DFT results

DFT-PBE gives rhombohedral antimony in R-3m a unit cell volume (hexagonal axes, 6 atoms) of 195.0 Å³.
DFT-PBEsol gives Ta3Nb7 in C2/m a unit cell volume of 351.1 Å³, a number of atoms in the cell of 20 and a volume per atom of 17.55 Å³.